First-principles data

1. ScNi5Ge2 in Immm: DFT (r2SCAN) E_hull 81 meV per atom, cohesive energy per atom 4.76 eV per atom, DOS at the Fermi level 0.60 per eV per atom, unenhanced Sommerfeld coefficient γ 11.28 mJ/(mol K²), calculated density 7.66 g cm⁻³
2. Hf2Si in I4/mcm, #140, element: Hf: r²SCAN, harmonic first phonon band gap edge ratio from r2SCAN (upper/lower, 1 when there is no gap) 1.61, r2SCAN-calculated energy of zero-point motion 35.7 meV per atom, r²SCAN-calculated S_vib at 298 K 93.9 J/(mol K), average vibrational frequency of Hf (r2SCAN) 127 1/cm, mean force constant of Hf (r2SCAN) 184 N/m, single-axis r.m.s. atomic displacement √⟨u²⟩ of Hf at T = 0 K (r2SCAN meta-GGA) 0.0283 Å
3. NaScCu2P2 in P-3m1, #164: DFT (r2SCAN) E_hull 0.0 meV per atom, cohesive energy per atom 4.06 eV per atom, DOS at the Fermi level 0.13 per eV per atom, unenhanced Sommerfeld coefficient γ 1.86 mJ/(mol K²), calculated density 4.22 g cm⁻³
4. MgAg2Ga6 in P6/mmm, #191: DFT (r2SCAN) E_hull 135 meV per atom, cohesive energy per atom 2.64 eV per atom, DOS at the Fermi level 0.35 per eV per atom, unenhanced Sommerfeld coefficient γ 7.29 mJ/(mol K²), calculated density 6.82 g cm⁻³
5. Sr2GaSnN in P21/m: r²SCAN+rVV10 E_hull 0.0 meV per atom, cohesive energy per atom 3.85 eV per atom, DOS at the Fermi level 0.06 per eV per atom, unenhanced Sommerfeld coefficient γ 0.65 mJ/(mol K²), calculated density 4.96 g cm⁻³, E_form (SOC) -0.819 eV per atom
6. C5HF4N in Pnma, #62: r²SCAN+rVV10 heat capacity at 50 K and constant volume 40 J/(mol K), heat capacity at 100 K and constant volume 65 J/(mol K), heat capacity at 200 K and constant volume 107 J/(mol K), heat capacity at 298 K and constant volume 140 J/(mol K), heat capacity at 600 K and constant volume 205 J/(mol K), heat capacity at 1000 K and constant volume 240 J/(mol K)
7. Pt3Ag2 in Cm, #8: DFT (r2SCAN) E_hull 46 meV per atom, cohesive energy per atom 4.58 eV per atom, DOS at the Fermi level 0.85 per eV per atom, unenhanced Sommerfeld coefficient γ 10.00 mJ/(mol K²), calculated density 16.74 g cm⁻³, E_form (SOC) -0.009 eV per atom
8. Ca3Ag8Zn3 in Immm, #71: DFT (r2SCAN) E_hull 40 meV per atom, cohesive energy per atom 2.60 eV per atom, DOS at the Fermi level 0.41 per eV per atom, unenhanced Sommerfeld coefficient γ 13.7 mJ/(mol K²), calculated density 6.80 g cm⁻³